Simulation summary

PBEsol predicts that hafnium incorporated on the scandium sublattice (HfSc) in MgScCrS4 [No. 74] (1 out of 4) (remark: doubtful: the moment doesn't fit the electron count, so bands are partly filled on this k-mesh) has a net spin moment of the cell of 12.55 μB and a largest spin moment on one atom of 2.854 μB.